Calculated properties

| Compound | Symmetry | Functional | Result |
|---|---|---|---|
| LaLuCu2O2S2 | P4mm | r2SCAN shifted to the HSE06 gap | calculated onset energy in excess of the band gap Eg 0.06 eV; direct absorption edge (α = 10 μm⁻¹) 3.57 eV; direct contribution to the absorption coefficient at 589 nm 0.00 per μm; ideal solar cell efficiency for a 0.5 μm thick absorber with direct absorption only 11.9 % |
| Mn2Na2Se4V | C2/m | r2SCAN shifted to the HSE06 gap | calculated onset energy in excess of the band gap Eg 0.09 eV; direct absorption edge (α = 10 μm⁻¹) 3.19 eV; direct contribution to the absorption coefficient at 589 nm 0.00 per μm; ideal solar cell efficiency for a 0.5 μm thick absorber with direct absorption only 8.9 % |
| rhombohedral B4C | - | r2SCAN shifted to the HSE06 gap | calculated onset energy in excess of the band gap Eg 0.21 eV; direct absorption edge (α = 10 μm⁻¹) 3.46 eV; direct contribution to the absorption coefficient at 589 nm 0.00 per μm; ideal solar cell efficiency for a 0.5 μm thick absorber with direct absorption only 8.0 % |
| Ag5Cl2S4Sb | Amm2 | r2SCAN shifted to the HSE06 gap | calculated onset energy in excess of the band gap Eg 0.17 eV; direct absorption edge (α = 10 μm⁻¹) 2.55 eV; direct contribution to the absorption coefficient at 589 nm 3.2 per μm; ideal solar cell efficiency for a 0.5 μm thick absorber with direct absorption only 21.5 % |
| C4H4N2O10V4Zn | Cmcm | r2SCAN+rVV10 shifted to the HSE06 gap | calculated onset energy in excess of the band gap Eg 0.05 eV; direct absorption edge (α = 10 μm⁻¹) 1.67 eV; ideal solar cell efficiency for a 0.5 μm thick absorber with direct absorption only 28.2 % |
| As4Ba3Li4 | Immm | r2SCAN shifted to the HSE06 gap | calculated onset energy in excess of the band gap Eg 1.04 eV; direct absorption edge (α = 10 μm⁻¹) 2.70 eV; direct contribution to the absorption coefficient at 589 nm 6.8 per μm; ideal solar cell efficiency for a 0.5 μm thick absorber with direct absorption only 8.4 % |
| Eu2H3I | P-3m1 | r2SCAN shifted to the HSE06 gap | calculated onset energy in excess of the band gap Eg 0.39 eV; direct absorption edge (α = 10 μm⁻¹) 2.22 eV; direct contribution to the absorption coefficient at 589 nm 6.9 per μm; ideal solar cell efficiency for a 0.5 μm thick absorber with direct absorption only 20.0 % |
| Br2Cl2In2Sn | C2/m | r2SCAN+rVV10 shifted to the HSE06 gap | calculated onset energy in excess of the band gap Eg 0.04 eV; direct absorption edge (α = 10 μm⁻¹) 3.17 eV; direct contribution to the absorption coefficient at 589 nm 0.00 per μm; ideal solar cell efficiency for a 0.5 μm thick absorber with direct absorption only 19.1 % |
| Cr3CsSe3 | P63/m | r2SCAN shifted to the HSE06 gap | calculated onset energy in excess of the band gap Eg 0.01 eV; direct absorption edge (α = 10 μm⁻¹) 1.82 eV; direct contribution to the absorption coefficient at 589 nm 14 per μm; ideal solar cell efficiency for a 0.5 μm thick absorber with direct absorption only 28.8 % |
| Cs6O6Po | R-3 | r2SCAN shifted to the HSE06 gap | calculated onset energy in excess of the band gap Eg 0.45 eV; direct absorption edge (α = 10 μm⁻¹) 3.32 eV; direct contribution to the absorption coefficient at 589 nm 0.00 per μm; ideal solar cell efficiency for a 0.5 μm thick absorber with direct absorption only 3.4 % |
| Ba3CeCr2O9 | C2 | r2SCAN+U shifted to the HSE06 gap | calculated onset energy in excess of the band gap Eg 0.20 eV; direct absorption edge (α = 10 μm⁻¹) 2.74 eV; direct contribution to the absorption coefficient at 589 nm 0.00 per μm; ideal solar cell efficiency for a 0.5 μm thick absorber with direct absorption only 9.1 % |
| FeAlH3 | Cmcm | r2SCAN+rVV10 shifted to the HSE06 gap | calculated onset energy in excess of the band gap Eg 0.02 eV; direct absorption edge (α = 10 μm⁻¹) 1.22 eV; direct contribution to the absorption coefficient at 589 nm 2.8 per μm; ideal solar cell efficiency for a 0.5 μm thick absorber with direct absorption only 31.8 % |
| Li3Sc3HfS8 | R-3m | r2SCAN shifted to the HSE06 gap | calculated onset energy in excess of the band gap Eg 0.93 eV; direct absorption edge (α = 10 μm⁻¹) 3.38 eV; direct contribution to the absorption coefficient at 589 nm 0.00 per μm; ideal solar cell efficiency for a 0.5 μm thick absorber with direct absorption only 5.8 % |
| ClISe | P1 | r2SCAN+rVV10 shifted to the HSE06 gap | calculated onset energy in excess of the band gap Eg 0.13 eV; direct absorption edge (α = 10 μm⁻¹) 2.61 eV; direct contribution to the absorption coefficient at 589 nm 4.6 per μm; ideal solar cell efficiency for a 0.5 μm thick absorber with direct absorption only 23.0 % |
| CuTe3TiTl | P21/m | r2SCAN+rVV10 shifted to the HSE06 gap | calculated onset energy in excess of the band gap Eg 0.10 eV; direct absorption edge (α = 10 μm⁻¹) 0.70 eV; direct contribution to the absorption coefficient at 589 nm 39 per μm; ideal solar cell efficiency for a 0.5 μm thick absorber with direct absorption only 12.1 % |
| Cd3ZnTe4 | I-42m | r2SCAN+rVV10 shifted to the HSE06 gap | calculated onset energy in excess of the band gap Eg 0.03 eV; direct absorption edge (α = 10 μm⁻¹) 2.91 eV; direct contribution to the absorption coefficient at 589 nm 3.9 per μm; ideal solar cell efficiency for a 0.5 μm thick absorber with direct absorption only 26.9 % |
| CsRbSn2As2 | P3m1 | r2SCAN+rVV10 shifted to the HSE06 gap | calculated onset energy in excess of the band gap Eg 0.16 eV; direct absorption edge (α = 10 μm⁻¹) 2.08 eV; direct contribution to the absorption coefficient at 589 nm 11 per μm; ideal solar cell efficiency for a 0.5 μm thick absorber with direct absorption only 19.7 % |
| AlCu2InS2Se2 | C2 | r2SCAN shifted to the HSE06 gap | calculated onset energy in excess of the band gap Eg 0.04 eV; direct absorption edge (α = 10 μm⁻¹) 2.83 eV; direct contribution to the absorption coefficient at 589 nm 4.2 per μm; ideal solar cell efficiency for a 0.5 μm thick absorber with direct absorption only 26.6 % |
| InCrSn2Cl8 | P-1 | r2SCAN+U+rVV10 shifted to the HSE06 gap | calculated onset energy in excess of the band gap Eg 0.18 eV; direct absorption edge (α = 10 μm⁻¹) 4.31 eV; direct contribution to the absorption coefficient at 589 nm 0.00 per μm; ideal solar cell efficiency for a 0.5 μm thick absorber with direct absorption only 5.9 % |
| BaSSe | Cmcm | r2SCAN+rVV10 shifted to the HSE06 gap | calculated onset energy in excess of the band gap Eg 0.19 eV; direct absorption edge (α = 10 μm⁻¹) 3.38 eV; direct contribution to the absorption coefficient at 589 nm 2.3 per μm; ideal solar cell efficiency for a 0.5 μm thick absorber with direct absorption only 19.0 % |
| Bi3Li2NaS6 | C2/m | r2SCAN shifted to the HSE06 gap with spin–orbit coupling | calculated onset energy in excess of the band gap Eg 0.13 eV; direct absorption edge (α = 10 μm⁻¹) 2.17 eV; direct contribution to the absorption coefficient at 589 nm 7.3 per μm; ideal solar cell efficiency for a 0.5 μm thick absorber with direct absorption only 28.6 % |
| F8IrNa2Pd | P-1 | r2SCAN shifted to the HSE06 gap | calculated onset energy in excess of the band gap Eg 0.07 eV; direct absorption edge (α = 10 μm⁻¹) 3.87 eV; direct contribution to the absorption coefficient at 589 nm 0.00 per μm; ideal solar cell efficiency for a 0.5 μm thick absorber with direct absorption only 10.0 % |
| LuS2Tl | R-3m | r2SCAN shifted to the HSE06 gap | calculated onset energy in excess of the band gap Eg 1.51 eV; direct absorption edge (α = 10 μm⁻¹) 3.79 eV; direct contribution to the absorption coefficient at 589 nm 0.00 per μm; ideal solar cell efficiency for a 0.5 μm thick absorber with direct absorption only 1.2 % |
| CsNaNpTe3 | P21/m | r2SCAN+rVV10 shifted to the HSE06 gap | calculated onset energy in excess of the band gap Eg 0.09 eV |